First-principles data

| Crystal | Symmetry | Method | Result |
|---|---|---|---|
| Ge3HfO8 | C2/m | r2SCAN | arithmetic mean of the Voigt and Reuss shear moduli 131.1 GPa; Hill-averaged Young's modulus 333.4 GPa; ν_VRH 0.272; polycrystalline P-wave velocity 7.631 km s⁻¹; polycrystalline shear wave velocity 4.269 km s⁻¹ |
| Pd5YSe | P4/mmm | MACE-MPA-0 (machine-learned potential) | arithmetic mean of the Voigt and Reuss shear moduli 35.47 GPa; Hill-averaged Young's modulus 96.38 GPa; C11 146.2 GPa; C12 96.76 GPa; C13 92.81 GPa; C33 168.2 GPa |
| MgAs2O6 | P-31m | SevenNet-l3i5 (machine-learned potential) | arithmetic mean of the Voigt and Reuss shear moduli 70.88 GPa; Hill-averaged Young's modulus 180.5 GPa; C11 308.9 GPa; C12 126.7 GPa; C13 54.01 GPa; C33 177.7 GPa |
| CaAl2SiSn | P3m1 | PET-OMAD-S (machine-learned potential) | arithmetic mean of the Voigt and Reuss shear moduli 18.85 GPa; Hill-averaged Young's modulus 50.34 GPa; C11 88.68 GPa; C12 43.86 GPa; C13 34.26 GPa; C33 65.13 GPa |